Crystal & Space group & Theory & Result \\
\hline
Pt$_3$Au & R$\bar{3}$m, No. 166 & DFT-r2SCAN & mean Bader basin volume (Pt) 15.7 Å³; mean Bader basin volume (Au) 15.9 Å³ \\
V$_3$SnN & Cmcm, No. 63 & DFT-r2SCAN & largest spin moment within a sphere 1.01 μB \\